| crystal | space group | functional | result | lab value |
|---|---|---|---|---|
| LiZnCoF6 | P42nm | harmonic phonons (r2SCAN+U, with PBEsol+U's Born charges) | ratio of upper to lower edge of the lowest phonon band gap (r2SCAN+U, 1 if no gap) 1; E_ZPE (r²SCAN+U) 53.7 meV/atom; phonon entropy at 298 K calculated with r²SCAN+U 199.8 J/(mol K); vibrational heat capacity Cv at 298 K from r2SCAN+U harmonic phonons 187.2 J/(mol K) | - |
| orthorhombic CaTiO3 | Pnma | r2SCAN+U, harmonic | ratio of upper to lower edge of the lowest phonon band gap (r2SCAN+U, 1 if no gap) 1.3; E_ZPE (r²SCAN+U) 64.7 meV/atom; phonon entropy at 298 K calculated with r²SCAN+U 93.0 J/(mol K) | standard entropy 93.722 J/(mol K) (perovskite, 298 K) |
| BeMnF4 | I-42m, tetragonal | harmonic phonons (r2SCAN+U, with PBE+U+D3's Born charges) | ratio of upper to lower edge of the lowest phonon band gap (r2SCAN+U, 1 if no gap) 1.23; E_ZPE (r²SCAN+U) 66.6 meV/atom; phonon entropy at 298 K calculated with r²SCAN+U 127.2 J/(mol K); vibrational heat capacity Cv at 298 K from r2SCAN+U harmonic phonons 114.6 J/(mol K) | - |
| Li5VOF5 | P4/mmm, tetragonal | harmonic phonons (r2SCAN+U, with PBEsol+U's Born charges) | ratio of upper to lower edge of the lowest phonon band gap (r2SCAN+U, 1 if no gap) 1; E_ZPE (r²SCAN+U) 58.4 meV/atom; phonon entropy at 298 K calculated with r²SCAN+U 230 J/(mol K); vibrational heat capacity Cv at 298 K from r2SCAN+U harmonic phonons 245 J/(mol K) | - |
| CoHfF6 | R-3, rhombohedral | harmonic phonons (r2SCAN+U, with PBEsol+U's Born charges) | ratio of upper to lower edge of the lowest phonon band gap (r2SCAN+U, 1 if no gap) 1.38; E_ZPE (r²SCAN+U) 49.5 meV/atom; phonon entropy at 298 K calculated with r²SCAN+U 212.0 J/(mol K); vibrational heat capacity Cv at 298 K from r2SCAN+U harmonic phonons 168.8 J/(mol K) | - |
| LiNiO2 (lithium nickel dioxide) | P21/c, monoclinic | r2SCAN+U, harmonic | ratio of upper to lower edge of the lowest phonon band gap (r2SCAN+U, 1 if no gap) 1; E_ZPE (r²SCAN+U) 70.4 meV/atom; phonon entropy at 298 K calculated with r²SCAN+U 61.2 J/(mol K) | - |
| NiMnO2 | R-3m | harmonic phonons (r2SCAN+U, with PBE+U's Born charges) | ratio of upper to lower edge of the lowest phonon band gap (r2SCAN+U, 1 if no gap) 1; E_ZPE (r²SCAN+U) 55.3 meV/atom; phonon entropy at 298 K calculated with r²SCAN+U 82.0 J/(mol K); vibrational heat capacity Cv at 298 K from r2SCAN+U harmonic phonons 82.8 J/(mol K) | - |
| rock-salt nickelous oxide (NiO) | - | harmonic phonons (r2SCAN+U, with PBEsol+U's Born charges) | ratio of upper to lower edge of the lowest phonon band gap (r2SCAN+U, 1 if no gap) 1.03; E_ZPE (r²SCAN+U) 60.5 meV/atom; phonon entropy at 298 K calculated with r²SCAN+U 37.0 J/(mol K); vibrational heat capacity Cv at 298 K from r2SCAN+U harmonic phonons 40.2 J/(mol K) | standard entropy 9.1 cal/(mol K) (298 K, nonstoichiometric compound), heat capacity 44.31 J/(mol K) (298 K) |
| Li3MnOF3 | P4/nmm, tetragonal | harmonic phonons (r2SCAN+U, with PBEsol+U's Born charges) | ratio of upper to lower edge of the lowest phonon band gap (r2SCAN+U, 1 if no gap) 1; E_ZPE (r²SCAN+U) 54.3 meV/atom; phonon entropy at 298 K calculated with r²SCAN+U 170.4 J/(mol K); vibrational heat capacity Cv at 298 K from r2SCAN+U harmonic phonons 166.4 J/(mol K) | - |
| LiVPO4 | P4122, tetragonal | harmonic phonons (r2SCAN+U, with PBEsol+U's Born charges) | ratio of upper to lower edge of the lowest phonon band gap (r2SCAN+U, 1 if no gap) 1.04; E_ZPE (r²SCAN+U) 89.2 meV/atom; phonon entropy at 298 K calculated with r²SCAN+U 95.2 J/(mol K); vibrational heat capacity Cv at 298 K from r2SCAN+U harmonic phonons 115.5 J/(mol K) | - |
| Li3NiMnO5 | C2/m, monoclinic | harmonic phonons (r2SCAN+U, with PBEsol+U's Born charges) | ratio of upper to lower edge of the lowest phonon band gap (r2SCAN+U, 1 if no gap) 1; E_ZPE (r²SCAN+U) 74.6 meV/atom; phonon entropy at 298 K calculated with r²SCAN+U 143 J/(mol K); vibrational heat capacity Cv at 298 K from r2SCAN+U harmonic phonons 182 J/(mol K) | - |
| TiF2 (titanium(II) fluoride) | Fm-3m, cubic | harmonic phonons (r2SCAN+U, with PBEsol's Born charges) | ratio of upper to lower edge of the lowest phonon band gap (r2SCAN+U, 1 if no gap) 1; E_ZPE (r²SCAN+U) 53.7 meV/atom; phonon entropy at 298 K calculated with r²SCAN+U 60.6 J/(mol K); vibrational heat capacity Cv at 298 K from r2SCAN+U harmonic phonons 63.3 J/(mol K) | - |
| MoO (molybdenum(II) oxide) | P42/mmc, tetragonal | harmonic phonons (r2SCAN+U, with PBE+U's Born charges) | ratio of upper to lower edge of the lowest phonon band gap (r2SCAN+U, 1 if no gap) 1.4; E_ZPE (r²SCAN+U) 56.5 meV/atom; phonon entropy at 298 K calculated with r²SCAN+U 48.6 J/(mol K); vibrational heat capacity Cv at 298 K from r2SCAN+U harmonic phonons 40.4 J/(mol K) | - |
| Li2CoSiO4 | I-42m | harmonic phonons (r2SCAN+U, with PBE+U's Born charges) | ratio of upper to lower edge of the lowest phonon band gap (r2SCAN+U, 1 if no gap) 1.27; E_ZPE (r²SCAN+U) 85.3 meV/atom; phonon entropy at 298 K calculated with r²SCAN+U 112.8 J/(mol K); vibrational heat capacity Cv at 298 K from r2SCAN+U harmonic phonons 134.4 J/(mol K) | - |
| Al2VO4(PO4) | C2 | r2SCAN+U, harmonic | ratio of upper to lower edge of the lowest phonon band gap (r2SCAN+U, 1 if no gap) 1.02; E_ZPE (r²SCAN+U) 93.2 meV/atom; phonon entropy at 298 K calculated with r²SCAN+U 211 J/(mol K) | - |